PBEsol run on HfLa2N2S2 (space group I4/mmm) finished: unit cell volume = 256.7 Å³, number of formula units Z = 2, volume per atom = 18.34 Å³
PBEsol run on Pd4Ru4Sb3As (space group P-43m) finished: conventional cell volume = 210.3 Å³, number of formula units Z = 1
r²SCAN run on TiW2SiC4 (space group P3m1) finished: volume of the conventional unit cell (8 atoms) = 97.83 Å³
r2SCAN+rVV10 run on Zr2Te3F2 (space group P-1) finished: volume of the unit cell (56 atoms) = 1424 Å³
MACE-MPA-0 (machine-learned potential) run on Pd4Si3Ge (space group Pm) finished: volume of the conventional unit cell = 120.8 Å³, number of formula units Z = 1
SevenNet-0+D3(BJ) (machine-learned potential) run on Na2H8AsPO10 (space group Pm) finished: volume of the conventional unit cell = 218.8 Å³, number of atoms in the cell = 22
r²SCAN run on TiHf3N4 (space group R-3m) finished: unit cell volume (hexagonal axes) = 266.4 Å³, number of formula units Z = 3
r²SCAN run on TiNa8O6 (space group I-4) finished: unit cell volume (30 atoms) = 420.3 Å³